First-principles data

Sc2BiSb(0001) surface (space group P63/mmc, #194), outermost layer a half-occupied layer of Bi, subsurface Sc | r²SCAN+rVV10 | work function: 4.90 eV